{"formula": "Na4ClF3", "sg": "Pm-3m", "xc": "DFT-LDA", "remark": "doubtful: it includes the strain energy of another functional's geometry", "mixing enthalpy with respect to Fm-3m NaCl and Fm-3m NaF [meV/atom]": 137.7}